Computed values

According to r2SCAN+rVV10, Rb2NaGaSb2 (Ibam) has a magnetic moment of 0.00 μB per formula unit.